Calculated properties

Be2CuGaTe4 in I-42m, No. 121 / SevenNet-l3i5 (machine-learned potential) / volume of the conventional unit cell (Z = 2) 410.8 Å³